DFT results

tetragonal Pt2SrSb2 in #139, Mössbauer signal from 121Sb nuclei
functional: r²SCAN
δIS (Sb, rel. to InSb): 0.57 mm/s
nuclear quadrupole coupling constant of antimony: -6.25 mm/s
Vzz(Sb): 14.3 ×10²¹ V/m²
asymmetry parameter of the electric field gradient at Sb: 0.00

monoclinic Ce3Sb2N2 in #12, Mössbauer signal from 121Sb nuclei
functional: r²SCAN
δIS (Sb, rel. to InSb): 0.23 mm/s
nuclear quadrupole coupling constant of antimony: -7.23 mm/s
Vzz(Sb): 16.5 ×10²¹ V/m²
asymmetry parameter of the electric field gradient at Sb: 0.14

monoclinic Ba4SbTe2I in #10, Mössbauer signal from 121Sb nuclei
functional: r²SCAN+rVV10
δIS (Sb, rel. to InSb): 1.07 mm/s
nuclear quadrupole coupling constant of antimony: -1.56 mm/s
Vzz(Sb): 3.56 ×10²¹ V/m²
asymmetry parameter of the electric field gradient at Sb: 0.14

Au2InSbSe4 in P1, 121Sb Mössbauer spectrum
functional: r²SCAN+rVV10
δIS (Sb, rel. to InSb): -6.11 mm/s
nuclear quadrupole coupling constant of antimony: 5.32 mm/s
Vzz(Sb): -12.1 ×10²¹ V/m²
asymmetry parameter of the electric field gradient at Sb: 0.03

hexagonal Ba4Sb2O9 in #194, Mössbauer signal from 121Sb nuclei
functional: r²SCAN
δIS (Sb, rel. to InSb): 7.36 mm/s
nuclear quadrupole coupling constant of antimony: -4.37 mm/s
Vzz(Sb): 9.96 ×10²¹ V/m²
asymmetry parameter of the electric field gradient at Sb: 0.00

tetragonal FeSb2O6 in #136, Mössbauer signal from 121Sb nuclei
functional: r²SCAN
δIS (Sb, rel. to InSb): 7.19 mm/s
nuclear quadrupole coupling constant of antimony: -1.40 mm/s
Vzz(Sb): 3.20 ×10²¹ V/m²
asymmetry parameter of the electric field gradient at Sb: 0.96

trigonal Pt2La2SbP in #156, Mössbauer signal from 121Sb nuclei
functional: r²SCAN
δIS (Sb, rel. to InSb): 2.26 mm/s
nuclear quadrupole coupling constant of antimony: 2.78 mm/s
Vzz(Sb): -6.35 ×10²¹ V/m²
asymmetry parameter of the electric field gradient at Sb: 0.00

hexagonal Ga2Pd6Sb in #189, Mössbauer signal from 121Sb nuclei
functional: r²SCAN
δIS (Sb, rel. to InSb): 1.77 mm/s
nuclear quadrupole coupling constant of antimony: -4.73 mm/s
Vzz(Sb): 10.8 ×10²¹ V/m²
asymmetry parameter of the electric field gradient at Sb: 0.00

Sr2MnSbO6 in I4/m, 121Sb Mössbauer spectrum
functional: r²SCAN
δIS (Sb, rel. to InSb): 8.01 mm/s
nuclear quadrupole coupling constant of antimony: 4.40 mm/s
Vzz(Sb): -10.0 ×10²¹ V/m²
asymmetry parameter of the electric field gradient at Sb: 0.00

Na3AlSb2 in Ibam, 121Sb Mössbauer spectrum
functional: r²SCAN+rVV10
δIS (Sb, rel. to InSb): 0.88 mm/s
nuclear quadrupole coupling constant of antimony: 6.58 mm/s
Vzz(Sb): -15.0 ×10²¹ V/m²
asymmetry parameter of the electric field gradient at Sb: 0.05

hexagonal Ca2Sr3Sb3 in #193, Mössbauer signal from 121Sb nuclei
functional: r²SCAN+rVV10
δIS (Sb, rel. to InSb): 1.32 mm/s
nuclear quadrupole coupling constant of antimony: 3.76 mm/s
Vzz(Sb): -8.57 ×10²¹ V/m²
asymmetry parameter of the electric field gradient at Sb: 0.16

tetragonal AgVSb in #129, Mössbauer signal from 121Sb nuclei
functional: r²SCAN
δIS (Sb, rel. to InSb): -0.80 mm/s
nuclear quadrupole coupling constant of antimony: 7.50 mm/s
Vzz(Sb): -17.1 ×10²¹ V/m²
asymmetry parameter of the electric field gradient at Sb: 0.00

rhombohedral Y3K4SbSe8 in #166, Mössbauer signal from 121Sb nuclei
functional: r²SCAN+rVV10
δIS (Sb, rel. to InSb): -8.27 mm/s
nuclear quadrupole coupling constant of antimony: 1.11 mm/s
Vzz(Sb): -2.53 ×10²¹ V/m²
asymmetry parameter of the electric field gradient at Sb: 0.00

orthorhombic Ag5SbS4 in #71, Mössbauer signal from 121Sb nuclei
functional: r²SCAN
δIS (Sb, rel. to InSb): -8.26 mm/s
nuclear quadrupole coupling constant of antimony: 0.53 mm/s
Vzz(Sb): -1.21 ×10²¹ V/m²
asymmetry parameter of the electric field gradient at Sb: 0.12

Hf2Sb2S7 in Imm2, 121Sb Mössbauer spectrum
functional: r²SCAN+rVV10
δIS (Sb, rel. to InSb): -4.50 mm/s
nuclear quadrupole coupling constant of antimony: 9.67 mm/s
Vzz(Sb): -22.1 ×10²¹ V/m²
asymmetry parameter of the electric field gradient at Sb: 0.48

KZn4SbO7 in P63mc, 121Sb Mössbauer spectrum
functional: r²SCAN
δIS (Sb, rel. to InSb): 7.83 mm/s
nuclear quadrupole coupling constant of antimony: -0.29 mm/s
Vzz(Sb): 0.66 ×10²¹ V/m²
asymmetry parameter of the electric field gradient at Sb: 0.00

tetragonal RhAcSbO in #129, Mössbauer signal from 121Sb nuclei
functional: r²SCAN
δIS (Sb, rel. to InSb): 1.18 mm/s
nuclear quadrupole coupling constant of antimony: 2.02 mm/s
Vzz(Sb): -4.61 ×10²¹ V/m²
asymmetry parameter of the electric field gradient at Sb: 0.00

BaLaAg2Sb2 in P-3m1, 121Sb Mössbauer spectrum
functional: r²SCAN+rVV10
δIS (Sb, rel. to InSb): 1.55 mm/s
nuclear quadrupole coupling constant of antimony: 5.20 mm/s
Vzz(Sb): -11.9 ×10²¹ V/m²
asymmetry parameter of the electric field gradient at Sb: 0.00

cubic RhNbSb in #216, Mössbauer signal from 121Sb nuclei
functional: r²SCAN
δIS (Sb, rel. to InSb): 2.48 mm/s
nuclear quadrupole coupling constant of antimony: 0.00 mm/s

monoclinic SnRbSbSe3 in #11, Mössbauer signal from 121Sb nuclei
functional: r²SCAN+rVV10
δIS (Sb, rel. to InSb): -8.19 mm/s
nuclear quadrupole coupling constant of antimony: 1.70 mm/s
Vzz(Sb): -3.88 ×10²¹ V/m²
asymmetry parameter of the electric field gradient at Sb: 0.08

cubic AgPt6Sb in #225, Mössbauer signal from 121Sb nuclei
functional: r²SCAN
δIS (Sb, rel. to InSb): 0.35 mm/s
nuclear quadrupole coupling constant of antimony: 0.00 mm/s

monoclinic InSbO4 in #14, Mössbauer signal from 121Sb nuclei
functional: r²SCAN
δIS (Sb, rel. to InSb): 8.29 mm/s
nuclear quadrupole coupling constant of antimony: -2.90 mm/s
Vzz(Sb): 6.62 ×10²¹ V/m²
asymmetry parameter of the electric field gradient at Sb: 0.35

tetragonal Sc2Rb2Sb2S in #139, Mössbauer signal from 121Sb nuclei
functional: r²SCAN+rVV10
δIS (Sb, rel. to InSb): 0.92 mm/s
nuclear quadrupole coupling constant of antimony: 1.31 mm/s
Vzz(Sb): -2.98 ×10²¹ V/m²
asymmetry parameter of the electric field gradient at Sb: 0.00

Pd6CuSb in C2/m, 121Sb Mössbauer spectrum
functional: r²SCAN
δIS (Sb, rel. to InSb): 1.70 mm/s
nuclear quadrupole coupling constant of antimony: 2.58 mm/s
Vzz(Sb): -5.88 ×10²¹ V/m²
asymmetry parameter of the electric field gradient at Sb: 0.40